First-principles data

compound & space group & method & result \\
\hline
AgBr$_{6}$KTl & #5 & r²SCAN+rVV10 & absolute value of the spin moment μ$_{S}$ at the Ag site (SOC included) 0.31 μ_B \\
Fe$_{2}$ScSi$_{2}$ & #57 & r²SCAN & mean vibrational frequency 273 cm⁻¹; Debye temperature θ$_{D}$ from the average phonon frequency 524 K; width of the widest forbidden frequency range between phonon bands 8 cm⁻¹; ZPE 50.8 meV per atom; c$_{V}$(298 K) 0.503 J/(g K) \\